Simulation summary

Calculations on the Ge_{Si}–Sb_{Si} complex in c-silicon with HSE06 hybrid DFT (remark: shallow levels aren't counted) yield a lowest-energy charge state throughout the bandgap of 1 e.